Simulation summary

LiCaH₃ (Pnma) by r²SCAN => volume 10 Å³ per atom
LiCa₂AgP₂ (P6̄m2) by SOGGA11 => volume 21 Å³ per atom
stannite BeCu₂SnSe₄ by GGA-PBEsol => volume 21 Å³ per atom
PbBi8Si7O28 (Cm) by r²SCAN => volume 14 Å³ per atom